When Ca2MnO3 in Immm is calculated with rigid-ion Morse (force field), the unit cell volume (Z = 2) is 153.6 Å³ and the volume per atom is 12.80 Å³.
We ran PET-OMAD-S (machine-learned potential) on Bi4Sb3As in R3m and found that its unit cell volume (hexagonal axes) is 750.8 Å³ and its number of formula units Z is 3.
We ran optB86b-vdW on SrMgGaGe2 in I-4m2 and found that its unit cell volume is 226.2 Å³ and its number of formula units Z is 2.
We ran r2SCAN on CsRbZnH4 in Cmcm and found that its unit cell volume (28 atoms) is 487.8 Å³.
We ran r2SCAN on TaVO5 in P21/m and found that its unit cell volume (Z = 2) is 180.7 Å³.
We ran r2SCAN on HfNi2Al5 in I4/mmm and found that its unit cell volume (Z = 2) is 228.0 Å³ and its volume per atom is 14.25 Å³.
When KBaSb in Pnma is calculated with r2SCAN, the unit cell volume is 494.2 Å³ and the number of formula units Z is 4.
We ran MACE-MPA-0+D3(BJ) (machine-learned potential) on MgCd2ZnTe4 in P3m1 and found that its unit cell volume is 264.3 Å³ and its number of formula units Z is 1.
When cubic double perovskite Sr2AlSbO6 is calculated with PBE, the unit cell volume (Z = 4) is 485.4 Å³ and the volume per atom is 12.14 Å³.
When Ag4(SeO3)Se in P213 is calculated with HSE06, the unit cell volume is 661.3 Å³, the number of formula units Z is 4 and the volume per atom is 18.37 Å³.
We ran PBEsol on TiSi in Cmmm and found that its unit cell volume (Z = 2) is 56.67 Å³.
We ran MACE-MPA-0 (machine-learned potential) on Sc3SiCP2N in Pm and found that its unit cell volume (Z = 1) is 125.7 Å³.